Computed values

PBEsol gives Cu2Co in P-3m1, #164 a unit-cell volume of 66.47 Å³, a number of atoms in the cell of 6 and a volume per atom of 11.08 Å³.
HSE06 predicts that BaY2PdO5 in P4/mbm has a unit-cell volume of 247.5 Å³ and a number of formula units Z of 2.
LDA gives BaGa2Te4 in P4/nbm, #125 a unit-cell volume (14 atoms) of 453.7 Å³.
MACE-MPA-0 (machine-learned potential) predicts that CuNbO3 in C2/m, #12 has a unit-cell volume of 585.3 Å³, a number of atoms in the cell of 40 and a volume per atom of 14.63 Å³.
r2SCAN predicts that PdSbTe in P2_13, #198 has a unit-cell volume of 288.7 Å³ and a number of formula units Z of 4.
r2SCAN predicts that Sc2GaS4 in C2/m, #12 has a unit-cell volume of 632.8 Å³, a number of atoms in the cell of 28 and a volume per atom of 22.60 Å³.
HSE06 gives spinel magnesium orthogermanate a unit-cell volume of 559.9 Å³ and a number of atoms in the cell of 56.
r2SCAN predicts that TaPtCu in Imm2 has a unit-cell volume (6 atoms) of 88.74 Å³.
r2SCAN predicts that TlAsF4 in C2, #5 has a unit-cell volume (12 atoms) of 224.5 Å³ and a volume per atom of 18.70 Å³.
r2SCAN+U predicts that BFO in Pnma, #62 has a unit-cell volume (Z = 4) of 269.6 Å³.
vdW-DF2 gives LiAgAl2S4 in I-42m a unit-cell volume (16 atoms) of 347.2 Å³.
PBEsol predicts that PbSi6C2Ge5 in R3m, #160 has a unit-cell volume (hexagonal axes) of 805.8 Å³ and a number of formula units Z of 3.
r2SCAN+rVV10 gives C14H30O22S2Zn in P-1, #2 a unit-cell volume of 623.1 Å³ and a number of atoms in the cell of 69.
PBE0-1/3 gives roquesite (copper indium sulfide) a unit-cell volume of 343.0 Å³ and a number of atoms in the cell of 16.
r2SCAN predicts that ThPd in Pnma, #62 has a unit-cell volume of 195.4 Å³ and a number of formula units Z of 4.
r2SCAN+D3(BJ) predicts that Cs2GeF6 in Fm-3m has a unit-cell volume (36 atoms) of 710.6 Å³.